First-principles data

With PBEsol, we obtain for trigonal RuCo2NiAl2 (P3m1, #156) (remark: another spin order may be lower) a magnetic moment of 1.76 μB/formula unit. With PBEsol, we obtain for tetragonal CuMnAs (P4/nmm, #129) (remark: not the ground state) a magnetic moment of 2.79 μB/formula unit. Calculations on tetragonal VCrRu2 (P4/mmm, #123) with BEEF-vdW (remark: another spin order may be lower) yield a magnetic moment of 2.70 μB/formula unit. With r²SCAN, we obtain for α-LiSiON a magnetic moment of 0.00 μB/formula unit. Calculations on tetragonal Rb2WBr2Cl4 (I4/mmm, #139) with r2SCAN+U+rVV10 yield a magnetic moment of 0.00 μB/formula unit. Calculations on hexagonal Li4Zn(CN2)C (P-6m2, #187) with r²SCAN yield a magnetic moment of 0.00 μB/formula unit. Calculations on Ta5VMn4 (P4/mmm) with r²SCAN yield a magnetic moment of 0.00 μB/formula unit. Calculations on tetragonal Ba3Mn2As2Te2 (I4/mmm, #139) with HSE06 yield a magnetic moment of 0.00 μB/formula unit. Calculations on triclinic ErBO3 (P-1, #2) with r2SCAN+rVV10 (remark: 4f moments left out) yield a magnetic moment of 0.00 μB/formula unit. Calculations on cubic Rb4NaMg3F12 (Im-3m, #229) with r²SCAN yield a magnetic moment of 1.0 μB/formula unit. Calculations on cubic MgMnF3 (Pm-3m, #221) with r2SCAN+U yield a magnetic moment of 0.00 μB/formula unit. Calculations on rhombohedral SmYS2 (R-3m, #166) with r²SCAN (remark: 4f moments left out) yield a magnetic moment of 0.00 μB/formula unit. With r²SCAN, we obtain for RbBa3O2 (Cmcm) a magnetic moment of 0.00 μB/formula unit. With r²SCAN, we obtain for tetragonal YSc4SbAs4 (I4/m, #87) a magnetic moment of 0.00 μB/formula unit. With r²SCAN, we obtain for tetragonal BaCu2P4 (I4/mmm, #139) a magnetic moment of 0.00 μB/formula unit. Calculations on Pt7IrO15F (Pm) with B3LYP yield a magnetic moment of 0.00 μB/formula unit. With r²SCAN, we obtain for orthorhombic Zr3Nb5Se (Cmcm, #63) a magnetic moment of 0.00 μB/formula unit. Calculations on hexagonal Pt3CdIn2 (P6/mmm, #191) with r²SCAN yield a magnetic moment of 0.00 μB/formula unit. With PBEsol, we obtain for cubic Os2TiAl (Fm-3m, #225) a magnetic moment of 0.00 μB/formula unit. With TM, we obtain for hexagonal VS2 (P6_3mc, #186) (remark: other calculations of this phase find no net moment) a magnetic moment of 0.81 μB/formula unit. Calculations on hexagonal V3Mo2GaC4 (P6_3/mmc, #194) with r²SCAN yield a magnetic moment of 0.00 μB/formula unit. Calculations on tetragonal ZrNi4P2 (P4_2/mnm, #136) with r²SCAN yield a magnetic moment of 0.00 μB/formula unit. Calculations on trigonal TaRh2B2 (P3_1, #144) with r²SCAN yield a magnetic moment of 0.00 μB/formula unit. With r²SCAN, we obtain for monoclinic BaCrRuH6 (Cc, #9) a magnetic moment of 0.00 μB/formula unit. Calculations on Cs2BaPbF6 (R3) with r²SCAN yield a magnetic moment of 0.00 μB/formula unit. Calculations on RbTiF4 (Cmcm) with r²SCAN yield a magnetic moment of 0.00 μB/formula unit. Calculations on tetragonal La2CoIrGe2 (P-4m2, #115) with PBEsol+SOC (remark: another spin order may be lower) yield a magnetic moment of 0.58 μB/formula unit. With PBEsol, we obtain for triclinic NaSi3BO8 (P-1, #2) a magnetic moment of 0.00 μB/formula unit. With r²SCAN, we obtain for LaPr2BiO4I4 (P4mm) (remark: 4f moments left out) a magnetic moment of 0.00 μB/formula unit. Calculations on tetragonal K2Na13 (P4_2/mnm, #136) with r²SCAN yield a magnetic moment of 0.00 μB/formula unit. Calculations on hexagonal HfFe6Ge6 (P6/mmm, #191) with PBEsol (remark: other calculations of this phase find no net moment) yield a magnetic moment of 10.57 μB/formula unit. With r2SCAN+rVV10, we obtain for monoclinic RhV3S8 (C2, #5) a magnetic moment of 2.00 μB/formula unit.